{"formula": "NpZn3P3", "sg": "P63/mmc", "xc": "r2SCAN meta-GGA", "plasma frequency [eV]": 1.44, "rms Fermi velocity [×10⁵ m/s]": 4.79, "resistivity times mean free path [×10⁻¹⁶ Ω m²]": 118, "lowest plasma frequency [eV]": 0.48, "highest plasma frequency [eV]": 1.73, "resistivity times mean free path along best axis [×10⁻¹⁶ Ω m²]": 82.3}
{"formula": "Sb2TeSe2", "sg": "R-3m", "case": "holes", "xc": "HSE06+SOC", "Seebeck coefficient at 300 K (doping 1e+18 per cm³) [μV/K]": 416, "Seebeck coefficient at 300 K (doping 1e+19 per cm³) [μV/K]": 261, "Seebeck coefficient at 300 K (doping 1e+20 per cm³) [μV/K]": 166, "Seebeck coefficient at 300 K (doping 1e+21 per cm³) [μV/K]": 38}
{"formula": "AlAs (110) contacted by Cu", "xc": "r2SCAN with HSE06 band edges", "remark": "this method failed a lab check: a barrier's change between two contacts on one III–V crystal; this method failed a lab check: a barrier's change between two nitrides or other such compounds on Si or Ge", "electron barrier [eV]": 0.778, "hole barrier [eV]": 1.21}
{"formula": "HfZr2N4", "sg": "Pnma", "xc": "r2SCAN meta-GGA", "volume [Å³ per atom]": 12.1}
{"formula": "amorphous germanium-silicon-tellurium-selenium (29 at.% Ge, 13 at.% Si, 42 at.% Te and 16 at.% Se)", "xc": "r2SCAN+rVV10", "remark": "a learned potential made the glass", "harmonic heat capacity (500 K) [J/(g K)]": 0.268, "harmonic heat capacity (600 K) [J/(g K)]": 0.270}
{"formula": "Rb2NaLiTe2", "sg": "P-4m2", "xc": "WC", "remark": "doubtful", "hole mass (harmonic mean over directions) [m_e]": 0.864}
{"formula": "zircon-type YAsO4", "sg": "I41/amd", "xc": "BEEF-vdW", "formation energy [eV per atom]": -2.41}
{"formula": "C13H12ClCuN9S", "sg": "Cmc21", "xc": "HSE06 hybrid DFT", "calculated least direct gap [eV]": 3.10}
{"formula": "Pt2Pb3Se2Te3", "sg": "R3m", "xc": "r2SCAN meta-GGA", "formation energy [eV per atom]": -0.34}
{"formula": "La2NiScO6", "sg": "P21/c", "xc": "r2SCAN+U", "net magnetic moment [μB per atom]": 0.00}
{"formula": "CaMgPuO6", "sg": "P-31c", "xc": "r2SCAN shifted to the HSE06 gap+SOC", "refractive index at long wavelengths": 2.22, "electronic permittivity": 4.95, "refractive index at 589 nm": 2.89, "birefringence at long wavelengths": 0.116, "birefringence at 589 nm": 0.200, "onset of direct absorption at 1 per μm [eV]": 1.99}
{"formula": "Ca2LaIn3", "sg": "Cmmm", "xc": "r2SCAN meta-GGA", "mean Bader basin volume (Ca) [Å³]": 15.5, "mean Bader basin volume (La) [Å³]": 26.7, "mean Bader basin volume (In) [Å³]": 39.3}
{"formula": "Ti6C5", "sg": "P3112", "xc": "r2SCAN meta-GGA", "shear modulus [GPa]": 173, "Young's modulus [GPa]": 410}
{"formula": "Ba3Ge2As4", "sg": "C2/c", "xc": "r2SCAN+rVV10", "mean Bader charge (Ba) [e]": 1.35, "mean Bader charge (Ge) [e]": 0.26, "mean Bader charge (As) [e]": -1.15}
{"formula": "HfTeO5", "sg": "C2/c", "xc": "r2SCAN meta-GGA", "net magnetic moment [μB per atom]": 0.00}
{"formula": "NiAs-type AlAs", "case": "+2% uniaxial strain along [0001], other dimensions held", "xc": "HSE06 hybrid DFT", "lowest optical phonon at the zone centre (negative if imaginary) [cm⁻¹]": 147.1}
{"formula": "chalcopyrite CuAlSe2", "case": "Cu_Al defect", "xc": "HSE06 hybrid DFT", "transition level above valence band (0/-1) [eV]": 0.45, "transition level below conduction band (0/-1) [eV]": 1.83, "transition level above valence band (-1/-2) [eV]": 1.15, "transition level below conduction band (-1/-2) [eV]": 1.13}
{"formula": "U2CoPtPb", "sg": "Pmc21", "xc": "DFT-LDA", "net magnetic moment [μB per atom]": 0.48}
{"formula": "GaAl2As3", "sg": "Imm2", "case": "at 2 GPa", "xc": "PET-OMat-S (machine-learned potential)", "mean lattice thermal conductivity at 300 K [W/(m K)]": 41.20, "mean lattice thermal conductivity at 300 K with a single isotope of each element [W/(m K)]": 41.64}
{"formula": "columbite-type MgV2O6", "sg": "Pbcn", "case": "Si_V defect", "xc": "r2SCAN with HSE06 band edges", "remark": "further charges may be stable", "zero phonon line (electron capture at charge 0) [eV]": 2.18, "relaxation energy (electron capture at charge 0) [eV]": 0.95, "mean phonon energy (electron capture at charge 0) [meV]": 62, "lower bound on the Huang Rhys factor (electron capture at charge 0)": 15.4, "classical barrier to nonradiative capture (electron capture at charge 0) [eV]": 0.40, "emission peak if radiative (electron capture at charge 0) [eV]": 1.23}
{"formula": "BaLa2Te3", "sg": "P-3m1", "xc": "r2SCAN+rVV10", "permittivity at 633 nm (ε1)": 1.9, "permittivity at 633 nm (ε2)": 3.3}
{"formula": "La3Pt4Ga2", "sg": "C2/m", "xc": "r2SCAN meta-GGA", "interband ε2 (3 eV)": 10, "interband ε2 (5 eV)": 9.3}
{"formula": "Ba12Pd6Sb", "sg": "Im-3", "xc": "r2SCAN meta-GGA", "magnetisation [T]": 0.014, "spin polarisation at Fermi level [%]": 2}
{"formula": "augelite Al2(PO4)(OH)3", "xc": "r2SCAN meta-GGA", "static dielectric constant": 5.6}